Q: What does r²SCAN+rVV10 give for Ca₃AsP in C2/c?
A: The electrons per atom (filled shells, As 4s) is 1.8, the band centre from the valence band top (filled shells, As 4s) is -9.19 eV, the electrons per atom (filled shells, As 4p) is 5.0, the band centre from the valence band top (filled shells, As 4p) is -1.05 eV, the electrons per atom (filled shells, P 3p) is 5.0 and the band centre from the valence band top (filled shells, P 3p) is -1.14 eV.

Q: What does r²SCAN give for Y2SiO4(CO3) in P-1?
A: The rms displacement at 298 K (Y, a) is 0.067 Å, the rms displacement at 298 K (Y, b) is 0.073 Å, the rms displacement at 298 K (Y, c) is 0.065 Å, the rms displacement at 298 K (Si, a) is 0.058 Å, the rms displacement at 298 K (Si, b) is 0.060 Å and the rms displacement at 298 K (Si, c) is 0.062 Å.